Simulation summary

## C10H12Nd2O14 [No. 2]
r²SCAN+rVV10 results
bulk over shear modulus: 2.26
longitudinal sound speed: 4.28 km/s
transverse sound speed: 2.26 km/s
mean sound speed: 2.53 km/s
Debye temperature: 353 K
minimum lattice thermal conductivity: 1.1 W/(m K)

## Zn2V5C3 [No. 166]
DFT (r2SCAN) results
remark: metallic, and in good metals electrons carry most of the heat
bulk over shear modulus: 1.47
longitudinal sound speed: 7.56 km/s
transverse sound speed: 4.51 km/s
mean sound speed: 5.00 km/s
Debye temperature: 663 K
minimum lattice thermal conductivity: 1.8 W/(m K)

## Pd2Ni2Ti3As4 [No. 6]
DFT (r2SCAN) results
remark: metallic, and in good metals electrons carry most of the heat
bulk over shear modulus: 2.31
longitudinal sound speed: 5.52 km/s
transverse sound speed: 2.89 km/s
mean sound speed: 3.24 km/s
Debye temperature: 385 K
minimum lattice thermal conductivity: 1.0 W/(m K)

## BiAg3Te3 [No. 148]
r²SCAN+rVV10 results
bulk over shear modulus: 2.58
longitudinal sound speed: 2.74 km/s
transverse sound speed: 1.39 km/s
mean sound speed: 1.55 km/s
Debye temperature: 153 K
minimum lattice thermal conductivity: 0.33 W/(m K)